Q: What does B3LYP give for orthorhombic HfSn$_{15}$O$_{32}$ (Fmmm)?
A: The unit cell volume (192 atoms) is 2379 Å³.

Task: estimate the r²SCAN result for tetragonal BeSiP$_{2}$ (P$\bar{4}$m2).
Answer: unit cell volume 66.56 Å³, number of formula units Z 1 and volume per atom 16.64 Å³

Task: estimate the r²SCAN result for tetragonal NiPd$_{5}$As (P4/mmm).
Answer: unit cell volume 106.6 Å³ and number of atoms in the cell 7

Task: estimate the r²SCAN result for cubic Rh$_{7}$In (Fm$\bar{3}$m).
Answer: unit cell volume 459.5 Å³, number of formula units Z 4 and volume per atom 14.36 Å³